DFT-PBEsol gives Sc<sub>2</sub>HfN<sub>3</sub> (space group P-3m1) a formation energy of -2.08 eV atom⁻¹.